DFT results

According to revPBE, ulexite (NaCaB5O6(OH)6·5H2O) has an enthalpy of formation of -1.52 eV atom⁻¹.
According to r2SCAN, NbNi9Cu2 in #123 has a DOS at the Fermi level of 0.73 per eV per atom.